Computed values

1. monoclinic SrP3 (C2/m), sulfur-for-phosphorus substitution (SP), site 8j at 0.15 0.25 0.99, in the growth that favours it most: r2SCAN with HSE06 band edges defect formation energy with EF halfway between the VBM and CBM 2.00 eV
2. monoclinic Hf3SnO8 (P2), chlorine-for-oxygen substitution (ClO), site 2e at 0.23 0.92 0.33, in the growth that favours it most: r2SCAN with HSE06 band edges (remark: further charges may be stable) defect formation energy with EF halfway between the VBM and CBM 1.67 eV
3. tetragonal TbPO4 (I4_1/amd), chlorine-for-oxygen substitution (ClO), in the growth that favours it most: r2SCAN with HSE06 band edges defect formation energy with EF halfway between the VBM and CBM 2.97 eV
4. tetragonal AgMg2AlSe4 (I-42m), selenium vacancy (VSe), in the growth that favours it most: r2SCAN+rVV10 with HSE06 band edges defect formation energy with EF halfway between the VBM and CBM 2.81 eV
5. M-YTaO4 (C2/c), titanium-for-tantalum substitution (TiTa), in the growth that favours it most: r2SCAN with HSE06 band edges (remark: further charges may be stable) defect formation energy with EF halfway between the VBM and CBM -0.24 eV
6. NaCl-type SrO, strontium vacancy (VSr), in the growth that favours it most: r2SCAN with HSE06 band edges defect formation energy with EF halfway between the VBM and CBM 0.80 eV
7. monoclinic Na2Te2O5 (C2/c), antimony-for-tellurium substitution (SbTe), site 8f at 0.19 0.41 0.45, in the growth that favours it most: r2SCAN with HSE06 band edges defect formation energy with EF halfway between the VBM and CBM 1.11 eV
8. tetradymite (Bi2Te2S), bismuth vacancy (VBi), in the growth that favours it most: r2SCAN+rVV10 with HSE06 band edges defect formation energy with EF halfway between the VBM and CBM 1.27 eV
9. tetragonal CuAlGeS4 (I-4), interstitial hydrogen (H_i), in the growth that favours it most: r2SCAN with HSE06 band edges defect formation energy with EF halfway between the VBM and CBM 1.59 eV
10. GaAl3N4 (Pm), O on N's site, site 1a at 0.88 0 0.34, in the growth that favours it most: r2SCAN with HSE06 band edges defect formation energy with EF halfway between the VBM and CBM 0.45 eV
11. tetragonal ZrOTe (P4/nmm), nitrogen-for-tellurium substitution (NTe), in the growth that favours it most: r2SCAN+rVV10 with HSE06 band edges defect formation energy with EF halfway between the VBM and CBM 2.59 eV
12. monoclinic Y2ZnO4 (C2/m), zirconium-for-yttrium substitution (ZrY), site 4i at 0.11 0 0.45, in the growth that favours it most: r2SCAN with HSE06 band edges defect formation energy with EF halfway between the VBM and CBM -0.41 eV
13. monoclinic C7H7LiO4 (P2_1/c), nitrogen-for-oxygen substitution (NO), site 4e at 0.24 0.05 0.25, in equilibrium with the phases into which the crystal would decompose: r2SCAN+rVV10 with HSE06 band edges defect formation energy with EF halfway between the VBM and CBM 1.79 eV
14. fluorite CaF2, scandium-for-calcium substitution (ScCa), in the growth that favours it most: r2SCAN with HSE06 band edges defect formation energy with EF halfway between the VBM and CBM -2.10 eV
15. monoclinic K3VO3S (P2_1/m), vanadium vacancy (Vac_V), in the growth that favours it most: r2SCAN with HSE06 band edges (remark: further charges may be stable) defect formation energy with EF halfway between the VBM and CBM 0.92 eV
16. tetragonal ordered Mg0.75Cd0.25Te (P-4m2), cadmium vacancy (VCd), in the growth that favours it most: r2SCAN+rVV10 with HSE06 band edges (remark: further charges may be stable) defect formation energy with EF halfway between the VBM and CBM 1.35 eV
17. hexagonal Tb3CuSiSe7 (P6_3), terbium vacancy (VTb), in the growth that favours it most: r2SCAN with HSE06 band edges (remark: further charges may be stable) defect formation energy with EF halfway between the VBM and CBM 0.61 eV
18. triclinic Lu5GaS9 (P-1), magnesium-for-gallium substitution (MgGa), in the growth that favours it most: r2SCAN with HSE06 band edges defect formation energy with EF halfway between the VBM and CBM 0.71 eV
19. tetragonal TmOI (P4/nmm), selenium-for-iodine substitution (SeI), in the growth that favours it most: r2SCAN+rVV10 with HSE06 band edges defect formation energy with EF halfway between the VBM and CBM 0.76 eV
20. orthorhombic ordered CdTe0.75Se0.25 (Pmm2), native selenium interstitial (Se_i), in the growth that favours it most: r2SCAN+rVV10 with HSE06 band edges defect formation energy with EF halfway between the VBM and CBM 1.43 eV
21. monoclinic Cs3Tb2DyS6 (C2/m), dysprosium vacancy (VDy), in the growth that favours it most: r2SCAN+rVV10 with HSE06 band edges (remark: further charges may be stable) defect formation energy with EF halfway between the VBM and CBM 3.14 eV
22. Sc2Se3 (C2/m), Hf on Sc's site, site 4g at 0 0.33 0, in the growth that favours it most: r2SCAN with HSE06 band edges defect formation energy with EF halfway between the VBM and CBM -0.63 eV
23. monoclinic AgBi2Se3Cl (P2_1/m), fluorine-for-selenium substitution (FSe), site 2e at 0.69 0.25 0.59, in the growth that favours it most: r2SCAN+rVV10 with HSE06 band edges defect formation energy with EF halfway between the VBM and CBM 0.46 eV
24. rhombohedral Ba2LaSbO6 (R-3), silicon-for-antimony substitution (SiSb), in the growth that favours it most: r2SCAN with HSE06 band edges defect formation energy with EF halfway between the VBM and CBM 2.18 eV